Computed values

HSE06 run on HfCoZn (Cmcm) finished: unit cell volume = 179.3 Å³, number of formula units Z = 4, volume per atom = 14.95 Å³
LDA run on cubic magnesium silicide finished: unit cell volume (12 atoms) = 244.9 Å³
SevenNet-0 (machine-learned potential) run on trigonal Hf4Si2CO (P-3m1, no. 164) (remark: doubtful: it relaxed to a cell whose proportions differ from the given one's by over 8%) finished: unit cell volume = 122.8 Å³, number of formula units Z = 1
MS-B86bl run on tetragonal LiGa2Ge (P4/mmm, no. 123) finished: unit cell volume = 66.41 Å³, number of atoms in the cell = 4
PBEsol run on RuCoAl2 (Fm-3m) finished: unit cell volume = 197.6 Å³, number of formula units Z = 4
r²SCAN run on monoclinic W2TaMo3 (P2/m, no. 10) finished: unit cell volume = 96.37 Å³, number of formula units Z = 1
optB88-vdW run on Ni5Al3 (Cmmm) finished: unit cell volume (16 atoms) = 186.6 Å³, volume per atom = 11.66 Å³
PBEsol run on orthorhombic Ti2CoGe (Pmc21, no. 26) finished: unit cell volume (8 atoms) = 115.0 Å³